First-principles data

formula	space group	method	remark	result
PtSiP	Pbca, #61	r²SCAN shifted to the HSE06 gap	-	long-wavelength refractive index 4.34; clamped-ion dielectric permittivity ε(∞) 18.8; refractive index at a wavelength of 589 nm 4.58; birefringence in the long-wavelength limit 0.410; Δn(589 nm) 0.405; optical absorption edge at 1 μm⁻¹ (direct transitions only) 1.10 eV
amorphous silicon aluminum titanium oxide (Al/(Si+Al+Ti) = 0.08, Ti/(Si+Al+Ti) = 0.07)	-	r2SCAN	a learned potential made the glass	formation energy per atom -2.933 eV atom⁻¹